DFT (r2SCAN) predicts that Pt3Pd in I4/mmm (ε_biax = -1.5% in the (001) plane) has a density of states within about 0.2 eV of the Fermi level of 1.739 states/eV per atom, a mean Fermi velocity of 3.312 10⁵ m/s, an energy relative to the unstrained cell of 4.524 meV/atom and a mean in-plane stress, positive in tension of -3.454 GPa.

DFT (LDA) gives Cu2HgO3 in R-3m a computed band gap of 0.00 eV.